Simulation summary

glassy Al2O3-SiO2 (44.9 mol% Al2O3, balance SiO2) by r²SCAN+rVV10 (remark: a learned potential made the glass) -> Cahill-Pohl lower limit to the thermal conductivity at 300 K 1.2 W/m-K, high-temperature amorphous limit of thermal conductivity (Cahill–Pohl) 1.5 W/m-K, longitudinal acoustic (LA) sound velocity v_LA 6.82 km s⁻¹, shear-wave velocity V_S 3.96 km s⁻¹
Ba4Pa3VO12 (Im-3m, #229) by DFT (r2SCAN) -> number of electrons in occupied 3d states per V atom 3.4, DOS-weighted average of E − E_F over occupied V 3d states -1.47 eV, number of electrons in occupied 2p states per O atom 4.8, DOS-weighted average of E − E_F over occupied O 2p states -5.53 eV